formula; space group; case; theory; remark; result
GaAl3P4; P-43m; interstitial Al; r2SCAN with HSE06 band edges; further charges may be stable; "zero phonon line (electron capture at charge +3) 1.25 eV; relaxation energy (electron capture at charge +3) 0.08 eV; emission peak if radiative (electron capture at charge +3) 1.17 eV; emission width at 300 K (electron capture at charge +3) 0.15 eV"
HgAg4; Immm; -; r²SCAN; -; formation energy 0.02 eV per atom
BSeCl; C2/m; -; r2SCAN+rVV10; -; "mean Bader charge (B) 1.32 e; mean Bader charge (Se) -0.60 e; mean Bader charge (Cl) -0.73 e"
hexagonal Ti2AlC(0001)/cubic ZrRu(111); -; -; r2SCAN+rVV10; -; "work of separation 4.57 J/m²; shortest distance across 2.37 Å; contact potential 0.698 eV"
SbInO3; R3c; -; MACE-MPA-0 (machine-learned potential); -; formation energy -1.54 eV per atom
CsZnCrCl6; P312; -; r2SCAN+U+rVV10; -; Curie Weiss temperature -1.8 K
ZrVF6; Fm-3m; V 2p core level, reference: vanadium, in space group 229; r²SCAN; -; initial state part of the shift -1.30 eV
V3Cr2Ga3; Imm2; -; r²SCAN; -; "electrons per atom (filled shells, V 3d) 4.0; band centre from the Fermi level (filled shells, V 3d) -1.58 eV; electrons per atom (filled shells, Cr 3d) 5.1; band centre from the Fermi level (filled shells, Cr 3d) -2.24 eV; electrons per atom (filled shells, Ga 4s) 1.1; band centre from the Fermi level (filled shells, Ga 4s) -7.15 eV"
MgFeV(P2O7)2; P1; -; r2SCAN+U and HSE06; -; "largest shear thickness coupling k2 1.0 %; largest clamped film e31f 0.29 C/m²; largest harvesting figure 1.3 GPa"
ZnSnBi2; R3m; -; PBEsol; -; volume 33.8 Å³ per atom
CaPd5; P6/mmm; -; r²SCAN; -; "unscreened plasma energy of free electrons 4.97 eV; least unscreened plasma energy over polarisations 4.58 eV; lowest plasmon 7.69 eV; plasmonic quality −ε1/ε2 at 633 nm 0.65; sunlight absorbed by an opaque piece 33 %; daylight through a 10 nm film 27 %"
Cs3ScBr6; Fm-3m; -; LDA; -; calculated band gap 3.21 eV
Ag2WS4; I-42m; -; r2SCAN+rVV10; -; volume 23.9 Å³ per atom
Sc3RuPd2Ge3; Amm2; -; r²SCAN; -; "quadrupole coupling size (Pd) 59.7 MHz; highest NQR line (Pd) 16.2 MHz"
RbLaTl2I6; R3; -; PBEsol; -; bulk modulus 11 GPa
In3Al2Sb5; R3m; -; PET-OMat-S (machine-learned potential); -; volume 33.9 Å³ per atom